Calculated properties

When BiCrSe2 (R-3m, no. 166) is calculated with r²SCAN+rVV10, the mean Bader basin volume V_Bader of Bi is 33.4 Å³, the mean Bader basin volume V_Bader of Cr is 10.3 Å³ and the mean Bader basin volume V_Bader of Se is 26.9 Å³.